At the PBEsol+DMFT level, CaRuGa2 (P4/mmm) shows an electronic specific heat coefficient of 3.280 mJ/(mol K²).

At the PBEsol+DMFT level, VPt4Se10 (C2/m) shows an electronic specific heat coefficient of 65.19 mJ/(mol K²).